Calculated properties

r2SCAN + spin-orbit coupling predicts that Ca3RhO6 (space group No. 148) has a magnetocrystalline anisotropy K of 0.58 MJ/m³ and a magnetocrystalline energy of 0.49 meV per magnetic atom. AMSET without the carriers' screening of phonons (r2SCAN's bands fitted to HSE06's, with spin-orbit coupling) predicts that CdAlSbSe (space group No. 160) has an AMSET-calculated electron mobility μe at 600 K of 199 cm²/(V s), a (S²σ)_max (n-type, T = 600 K, AMSET) of 6.5 μW/(cm K²), an AMSET thermopower at n = 10¹⁹ cm⁻³ and T = 600 K of -167 μV/K, a peak n-type ZT at 600 K with an assumed lattice thermal conductivity of 0.31, a second-best-axis μn at 600 K computed with AMSET of 178 cm²/(V s) and an electron POP scattering rate at 600 K (undoped crystal) of 52.7 per ps.